Computed values

[r2SCAN+rVV10 with HSE06 band edges] Pnma Ca3SiO(110) on R-3m Sr2NBr(0001): VBM of the film relative to the substrate = 2.21 eV, CBM of the film relative to the substrate = -0.11 eV